We ran r2SCAN+rVV10 on amorphous Si0.738C0.262:H (39 at.% H, ρ = 2.186 g/cm³) (remark: a learned potential made the glass; the alloy has partly unmixed; this method failed its lab check; its conductivities tend to be low) and found that its Allen-Feldman thermal conductivity (100 K) is 0.355 W/(m K), its Allen-Feldman thermal conductivity (150 K) is 0.460 W/(m K), its Allen-Feldman thermal conductivity (200 K) is 0.521 W/(m K), its Allen-Feldman thermal conductivity (250 K) is 0.558 W/(m K), its Allen-Feldman thermal conductivity (400 K) is 0.611 W/(m K) and its Allen-Feldman thermal conductivity (500 K) is 0.626 W/(m K).
We ran r2SCAN+rVV10 on amorphous lanthanum titanium oxide (La0.74Ti0.26O1.63) (remark: a learned potential made the glass; this method failed its lab check; its conductivities tend to be low) and found that its Allen-Feldman thermal conductivity (100 K) is 0.416 W/(m K), its Allen-Feldman thermal conductivity (150 K) is 0.555 W/(m K), its Allen-Feldman thermal conductivity (200 K) is 0.650 W/(m K), its Allen-Feldman thermal conductivity (250 K) is 0.714 W/(m K), its Allen-Feldman thermal conductivity (400 K) is 0.810 W/(m K) and its Allen-Feldman thermal conductivity (500 K) is 0.838 W/(m K).
When amorphous IGZO (In:Ga:Zn = 57:33:10) is calculated with r2SCAN+rVV10 (remark: a learned potential made the glass; this method failed its lab check; its conductivities tend to be low), the Allen-Feldman thermal conductivity (600 K) is 0.864 W/(m K).
We ran r2SCAN+rVV10 on amorphous Se-S-As (33 at.% S and 26 at.% As, balance Se) (remark: a learned potential made the glass; this method failed its lab check; its conductivities tend to be low) and found that its Allen-Feldman thermal conductivity (600 K) is 0.151 W/(m K).